DFT results

Calculations on monoclinic BeAg2SiSe2S2 (space group Pc, #7) (carriers: holes) with HSE06 with spin-orbit coupling where it matters, averaged at 300 K, over all directions yield a ⟨mh*⟩ (HSE06) of 0.62 mₑ.